Computed values

the Hf-Mo compound Hf4Mo3 [C2/m] was studied in PBEsol, where its cell volume equals 254.5 Å³ and its number of formula units Z equals 2.
Hf2GeSiO8 [I-4] was studied in PBE, where its cell volume (24 atoms) equals 247.4 Å³ and its volume per atom equals 10.31 Å³.
lithium dysprosium oxide (LiDyO2) [P21/c] was studied in HSE06, where its cell volume equals 207.2 Å³, its number of formula units Z equals 4 and its volume per atom equals 12.95 Å³.
praseodymium ruthenium silicide (PrRuSi) [P4/nmm] was studied in r²SCAN, where its cell volume (6 atoms) equals 126.2 Å³.
rock-salt ScP [Fm-3m] was studied in PBE, where its cell volume (Z = 4) equals 149.7 Å³.
Within r²SCAN, the Ni-Ti-Al compound Ni2TiAl [P63/mmc] is found to have a cell volume (Z = 2) of 104.4 Å³ and a volume per atom of 13.05 Å³.
Within r²SCAN, titanium copper silicide (Ti2CuSi4) [Cmcm] is found to have a cell volume of 387.8 Å³ and a number of atoms in the cell of 28.
HfTi2Sb [P42/mmc] was studied in r²SCAN, where its cell volume equals 153.9 Å³ and its number of formula units Z equals 2.